hexagonal Ge1 Ti2 (P6$_3$/mmc); r2SCAN; distance to the convex hull: 63 meV atom⁻¹; cohesive energy (E$_{coh}$): 5.02 eV/atom; Fermi-level density of states: 0.08 per eV per atom; unenhanced Sommerfeld coefficient γ: 0.60 mJ/(mol K²); ρ: 5.96 g/cm^3
orthorhombic Au1 La1 O1 Se1 (Cmme); r2SCAN; Cv (T = 50 K): 37.6 J/(mol K); Cv (T = 100 K): 63.6 J/(mol K); Cv (T = 200 K): 84.8 J/(mol K); Cv (T = 298 K): 92.0 J/(mol K); Cv (T = 600 K): 97.6 J/(mol K); Cv (T = 1000 K): 98.8 J/(mol K)
monoclinic Pt1 S4 Sb1 (C2/m); r²SCAN+rVV10; distance to the convex hull: 77 meV atom⁻¹; cohesive energy (E$_{coh}$): 3.81 eV/atom; Fermi-level density of states: 0.65 per eV per atom; unenhanced Sommerfeld coefficient γ: 9.12 mJ/(mol K²); ρ: 5.81 g/cm^3; formation energy with SOC: -0.275 eV/atom
hexagonal Ni1 Sn2 Ta6 (P$\bar{6}$2m); r2SCAN; distance to the convex hull: 95 meV atom⁻¹; cohesive energy (E$_{coh}$): 6.59 eV/atom; Fermi-level density of states: 0.51 per eV per atom; unenhanced Sommerfeld coefficient γ: 10.71 mJ/(mol K²); ρ: 14.13 g/cm^3; formation energy with SOC: -0.055 eV/atom
tetragonal ordered SrZn$_2$Ge$_{1.5}$Si$_{0.5}$ (P$\bar{4}$m2); r2SCAN; distance to the convex hull: 20 meV atom⁻¹; cohesive energy (E$_{coh}$): 2.97 eV/atom; Fermi-level density of states: 0.20 per eV per atom; unenhanced Sommerfeld coefficient γ: 2.40 mJ/(mol K²); ρ: 5.70 g/cm^3
Yb2CoRuO6 (P-1); r²SCAN+U; distance to the convex hull: 77 meV atom⁻¹; Fermi-level density of states: 0.92 per eV per atom; unenhanced Sommerfeld coefficient γ: 21.7 mJ/(mol K²); ρ: 8.68 g/cm^3; formation energy with SOC: -2.376 eV/atom
orthorhombic Os1 Sm3 (Pnma); r2SCAN (remark: 4f levels left out); Fermi-level density of states: 0.74 per eV per atom; unenhanced Sommerfeld coefficient γ: 7.04 mJ/(mol K²); ρ: 9.42 g/cm^3; density of states at the Fermi energy including spin-orbit interaction: 0.76 per eV per atom
tetragonal In2 Rh1 (I4/mcm); PBEsol+DMFT; Sommerfeld parameter γ: 3.801 mJ/(mol K²)
NiAgZn4 (C2/m); r2SCAN; distance to the convex hull: 67 meV atom⁻¹; cohesive energy (E$_{coh}$): 2.33 eV/atom; Fermi-level density of states: 0.28 per eV per atom; unenhanced Sommerfeld coefficient γ: 3.96 mJ/(mol K²); ρ: 8.65 g/cm^3
ZnMnS2 (P3m1); PET-OMat, by thermodynamic integration; melting point predicted by a universal machine-learning interatomic potential: 1143 K; heat of fusion by a universal potential: 69.2 kJ/mol; relative volume change upon melting from a universal machine-learning interatomic potential: 3.5 %
orthorhombic Mg2 Sr5 Zn1 (Pbam); r2SCAN; distance to the convex hull: 57 meV atom⁻¹; cohesive energy (E$_{coh}$): 1.77 eV/atom; Fermi-level density of states: 0.65 per eV per atom; unenhanced Sommerfeld coefficient γ: 12.24 mJ/(mol K²); ρ: 2.89 g/cm^3
rhombohedral Al1 In1 Se3 (R3c); PBEsol; lowest zone-centre optic mode frequency (negative when imaginary): 65.16 cm^-1; mean coefficient of linear thermal expansion at T = 300 K: 10.55 10⁻⁶/K; thermodynamic Grüneisen parameter γ$_{th}$ at 300 K: 1.284; C$_p$(300 K): 119.55 J/(mol K); third-law entropy at 298.15 K: 179.05 J/(mol K)